{"formula": "VSbF8", "sg": "C2", "xc": "r²SCAN+rVV10", "net magnetic moment μ [Bohr magnetons per atom]": 0.00}